First-principles data

Within r2SCAN+rVV10, Cu2 Mg1 Si1 Te4 (I-42m, #121) is found to have a unit cell volume (16 atoms) of 438.4 Å³.